r2SCAN+rVV10 predicts that YBa₂GeS₅ (Cmc2₁) has an EFG tensor eigenvalue Vzz for Y of 5.00 ×10²¹ V/m², an asymmetry parameter of the electric field gradient at Y of 0.54, an EFG tensor eigenvalue Vzz for Ge of -9.16 ×10²¹ V/m², an asymmetry parameter of the electric field gradient at Ge of 0.54, an absolute value of the nuclear quadrupole coupling constant of germanium of 43.4 MHz and a highest NQR transition frequency for Ge of 7.06 MHz.
r2SCAN meta-GGA predicts that the Ta-V-W compound TaV₁₄W (Cmmm) has an EFG tensor eigenvalue Vzz for Ta of 6.70 ×10²¹ V/m², an asymmetry parameter of the electric field gradient at Ta of 0.01, an absolute value of the nuclear quadrupole coupling constant of tantalum of 513 MHz, a highest NQR transition frequency for Ta of 110 MHz, an EFG tensor eigenvalue Vzz for W of 5.05 ×10²¹ V/m² and an asymmetry parameter of the electric field gradient at W of 0.32.